When triclinic Cu1 O14 S2 Tb2 Te2 (P-1) is calculated with r2SCAN+U, the volume of the conventional unit cell is 281.8 Å³ and the number of atoms in the cell is 21.
When orthorhombic As1 P1 Zn1 (Pna2₁) is calculated with DFT-r2SCAN, the volume of the conventional unit cell is 256.4 Å³ and the number of formula units Z is 4.
When RbTaSI4 (C2) is calculated with rVV10, the volume of the conventional unit cell is 519.0 Å³, the number of atoms in the cell is 14 and the volume per atom is 37.07 Å³.
We ran DFT-PBEsol on tetragonal Al6 Hf1 Sn4 Ti1 (I-42m) and found that its volume of the conventional unit cell is 468.2 Å³ and its number of formula units Z is 2.
When hexagonal Cr2 S1 Se1 (P-6m2) is calculated with DFT-r2SCAN, the volume of the conventional unit cell (4 atoms) is 69.36 Å³.
We ran DFT (LDA) on monoclinic Au1 Pt1 S2 (P2/m) and found that its volume of the conventional unit cell (8 atoms) is 148.9 Å³ and its volume per atom is 18.61 Å³.
When Ag3Sn (P63/mmc) is calculated with DFT-PBEsol, the volume of the conventional unit cell is 145.4 Å³ and the number of formula units Z is 2.
When tetragonal Nb₅Ge₃ is calculated with HSEsol, the volume of the conventional unit cell is 520.7 Å³ and the number of formula units Z is 4.
When trigonal Al6 Au2 Pt1 (P-3m1) is calculated with DFT-r2SCAN, the volume of the conventional unit cell is 160.2 Å³ and the number of atoms in the cell is 9.
We ran DFT-r2SCAN on lithiophilite (LiMnPO₄) and found that its volume of the conventional unit cell (Z = 4) is 299.6 Å³.
When triclinic Fe1 Li4 O4 (P-1) is calculated with r2SCAN+U, the volume of the conventional unit cell is 175.7 Å³, the number of atoms in the cell is 18 and the volume per atom is 9.760 Å³.
When tetragonal As2 Mg4 P1 Rb1 (P4/mmm) is calculated with DFT-r2SCAN, the volume of the conventional unit cell (Z = 1) is 202.9 Å³.
We ran DFT-r2SCAN on RbCu3O2 (P-3m1) and found that its volume of the conventional unit cell is 116.7 Å³ and its number of atoms in the cell is 6.
We ran PET-OMat-S+D3(BJ) (machine-learned potential) on hexagonal As2 Ba3 Sb1 (P-62m) and found that its volume of the conventional unit cell is 455.1 Å³, its number of formula units Z is 2 and its volume per atom is 37.92 Å³.
When tetragonal Au4 P2 Rb1 Tl1 (I-4) is calculated with r2SCAN+rVV10, the volume of the conventional unit cell is 456.0 Å³ and the number of atoms in the cell is 16.
When AuCu3-type ScIn₃ (Pm-3m) is calculated with DFT-r2SCAN, the volume of the conventional unit cell is 90.56 Å³, the number of atoms in the cell is 4 and the volume per atom is 22.64 Å³.
We ran DFT-r2SCAN on monoclinic C₆H₁₁I₃N₂O (P2₁/c) and found that its volume of the conventional unit cell is 1343 Å³ and its number of atoms in the cell is 92.
When FeHfTe (F-43m) is calculated with r2SCAN+rVV10, the volume of the conventional unit cell (Z = 4) is 215.8 Å³.
We ran r2SCAN+rVV10 on hexagonal As1 C1 Hf1 Sc1 (P6₃mc) and found that its volume of the conventional unit cell (8 atoms) is 127.8 Å³.
When monoclinic Ge1 N8 Si4 Sn1 (Pm) is calculated with GFN1-xTB (tight binding), the volume of the conventional unit cell is 166.1 Å³, the number of formula units Z is 1 and the volume per atom is 11.87 Å³.
When orthorhombic B2 Fe1 Ru1 (Imm2) is calculated with OFR2, the volume of the conventional unit cell is 74.76 Å³, the number of atoms in the cell is 8 and the volume per atom is 9.345 Å³.
When Ti2RhCuAl2 (P-6m2) is calculated with DFT-PBEsol, the volume of the conventional unit cell (Z = 1) is 86.13 Å³.
When RuCuAl4 (C2/m) is calculated with PET-OMat-S (machine-learned potential) (remark: doubtful: it relaxed to a cell whose proportions differ from the given one's by over 8%), the volume of the conventional unit cell (12 atoms) is 171.4 Å³.
When Ti3W3C4 (P3m1) is calculated with HSE03, the volume of the conventional unit cell is 121.1 Å³ and the number of atoms in the cell is 10.